Calculated properties

formula, symmetry, method, V/N [Å3/atom]
tetragonal Ta10MnCu8F60, No. 87, r²SCAN+U, 24
tetragonal Al2SrTe4, No. 97, r²SCAN+rVV10, 33